Calculated properties

Within DFT-PBE, RuCu (space group C2/m) is found to have a volume of the conventional unit cell of 104.3 Å³ and a number of atoms in the cell of 8. Within SevenNet-l3i5 (machine-learned potential), BaSr₃Pt₄In₈ (space group Cm) is found to have a cell volume of 826.7 Å³ and a number of formula units Z of 2. RbCuZnSe₂ (space group Cmme) was studied in r2SCAN+rVV10, where its volume of the unit cell equals 502.4 Å³ and its number of atoms in the cell equals 20. Within DFT (LDA), zinc telluride (space group P6₃/mmc) is found to have a unit-cell volume (Z = 2) of 88.52 Å³. Ac2NiCoO6 (space group R-3) was studied in DFT-r2SCAN, where its unit cell volume (hexagonal axes, Z = 3) equals 356.4 Å³. Within DFT-r2SCAN, disodium selenate (space group Cmcm) is found to have a unit cell volume of 382.0 Å³ and a number of formula units Z of 4. ScAlBr₄Cl₂ (space group C2) was studied in r2SCAN+rVV10, where its unit cell volume (Z = 2) equals 438.7 Å³ and its volume per atom equals 27.42 Å³. NiAl2 (space group P-3m1) was studied in DFT-PBE, where its unit-cell volume (3 atoms) equals 41.70 Å³. Within DFT-r2SCAN, Mg2HgZnSe4 (space group I-42m) is found to have a cell volume (16 atoms) of 416.0 Å³ and a volume per atom of 26.00 Å³. Nb₄W₂C₃ (space group C2/m) was studied in DFT-PBE, where its volume of the conventional unit cell equals 244.8 Å³ and its number of atoms in the cell equals 18. Within r2SCAN+rVV10, PtSbTe (space group P213) is found to have a unit cell volume (12 atoms) of 283.9 Å³ and a volume per atom of 23.66 Å³. Within DFT-r2SCAN, Sc₆IrTe₂ (space group P6̄2m) is found to have a unit-cell volume of 199.2 Å³ and a number of atoms in the cell of 9.